DFT results

DFT (r2SCAN) gives Ti2Co2PdAl5 (P4/mbm) a density of states at the Fermi energy of 0.32 per eV per atom.

DFT (r2SCAN) predicts that Sm2Co17H3 (R-3m) has a density of states at the Fermi energy of 0.74 per eV per atom.

DFT (r2SCAN) predicts that CuPtPSe2 (Cmc21) has a density of states at the Fermi energy of 0.078 per eV per atom.

DFT (r2SCAN) predicts that BaLaNi2 (Amm2) has a density of states at the Fermi energy of 1.01 per eV per atom.

DFT (r2SCAN) predicts that Ti5Co4Rh (P4/mmm) has a density of states at the Fermi energy of 0.58 per eV per atom.

DFT (r2SCAN) gives Y4AlSn3 (Pmm2) a density of states at the Fermi energy of 0.57 per eV per atom.

DFT (r2SCAN) predicts that Zr2NbAu (P4/mmm) has a density of states at the Fermi energy of 0.94 per eV per atom.

DFT (r2SCAN) predicts that BaCuZn (P-6m2) has a density of states at the Fermi energy of 0.64 per eV per atom.

DFT (r2SCAN) predicts that Ho2OsGe2 (C2/m) has a density of states at the Fermi energy of 0.44 per eV per atom.

DFT (r2SCAN) gives TiNi4Ge (C2/m) a density of states at the Fermi energy of 0.56 per eV per atom.

DFT (r2SCAN) predicts that La6PdAu2C (P21/c) has a density of states at the Fermi energy of 0.94 per eV per atom.

DFT (r2SCAN) predicts that La2Ag3ZnGa4 (P-4m2) has a density of states at the Fermi energy of 0.46 per eV per atom.